Calculated properties

## Ra3CdTa2O9 [P-3m1]
r2SCAN meta-GGA results
E_above_hull: 0.0 meV per atom
cohesive energy: 6.12 eV per atom
theoretical density: 9.55 g cm⁻³
DFT+SOC formation energy: -2.987 eV per atom

## InAlAs₂(001)–Cr interface
r2SCAN meta-GGA results
interfacial energy: 1.65 J/m²

## potassium ditellurite [P2₁/c, monoclinic]
r2SCAN meta-GGA results
B/G: 1.83
longitudinal sound velocity: 3.60 km s⁻¹
shear wave velocity: 2.03 km s⁻¹
Debye velocity: 2.25 km s⁻¹
Debye temperature θD: 256 K
minimum lattice thermal conductivity κ_min: 0.62 W m⁻¹ K⁻¹

## MoCsO₃F [P4bm, tetragonal]
r2SCAN+rVV10 results
volume per atom: 16.6 Å³ per atom

## Rh₃Er₂Ge [R3̄m, rhombohedral]
r2SCAN meta-GGA results
electronic DOS at the Fermi energy: 0.52 per eV per atom

## SrGaSbO [P63mc], holes
r2SCAN + spin-orbit coupling results
Seebeck coefficient S at T = 900 K and doping concentration 1e+18 cm⁻³: 530 μV/K
Seebeck coefficient S at T = 900 K and doping concentration 1e+19 cm⁻³: 338 μV/K
Seebeck coefficient S at T = 900 K and doping concentration 1e+20 cm⁻³: 161 μV/K
Seebeck coefficient S at T = 900 K and doping concentration 1e+21 cm⁻³: 79 μV/K

## Zr2AuGa [Cmmm]
r2SCAN+rVV10 results
ΔEf: -0.58 eV per atom

## CuCaP [P6₃/mmc, hexagonal], electron transport
HSE06 + spin-orbit coupling results
Seebeck coefficient S at T = 900 K and doping concentration 1e+18 cm⁻³: 111 μV/K
Seebeck coefficient S at T = 900 K and doping concentration 1e+19 cm⁻³: -16 μV/K
Seebeck coefficient S at T = 900 K and doping concentration 1e+20 cm⁻³: -339 μV/K
Seebeck coefficient S at T = 900 K and doping concentration 1e+21 cm⁻³: -184 μV/K